Simulation summary

formula & symmetry & functional & remark & result \\
\hline
rhombohedral KZn2(BO3)Br2 & No. 155 & DFT-r2SCAN & signs depend on the cell's orientation & r11 0.48 pm/V; r41 -0.06 pm/V \\
rhombohedral CdIn4P4Se & No. 160 & r2SCAN and r2SCAN+rVV10 & signs depend on the cell's orientation & r33 -3.43 pm/V; r22 2.46 pm/V; r51 1.96 pm/V; r13 1.90 pm/V \\
monoclinic GaAsO3 & No. 8 & DFT-r2SCAN & signs depend on the cell's orientation & r33 3.32 pm/V; r11 -3.21 pm/V; r21 -1.78 pm/V; r62 -1.75 pm/V; r53 -0.73 pm/V; r23 0.69 pm/V \\
tetragonal Cu2InGaS4 & No. 82 & DFT-r2SCAN & signs depend on the cell's orientation & r41 1.70 pm/V; r63 1.64 pm/V; r51 1.33 pm/V; r13 1.24 pm/V \\
MoO3 & Pc & r2SCAN and r2SCAN+rVV10 & signs depend on the cell's orientation & r62 10.4 pm/V; r53 5.54 pm/V; r42 5.51 pm/V; r11 4.40 pm/V; r13 -2.79 pm/V; r33 2.69 pm/V \\
Na2ZnGeO4 & Pc & DFT-r2SCAN & signs depend on the cell's orientation & r11 0.85 pm/V; r31 -0.48 pm/V; r53 -0.33 pm/V; r62 -0.18 pm/V; r13 0.14 pm/V; r42 -0.13 pm/V \\
Ca(AsF6)2 & I-42d & DFT-r2SCAN & signs depend on the cell's orientation & r41 0.41 pm/V; r63 -0.11 pm/V \\
monoclinic NaZn(CO3)(OH) & No. 7 & DFT-r2SCAN & signs depend on the cell's orientation & r23 3.19 pm/V; r42 2.37 pm/V; r33 -2.36 pm/V; r62 1.08 pm/V; r21 1.07 pm/V; r13 0.99 pm/V \\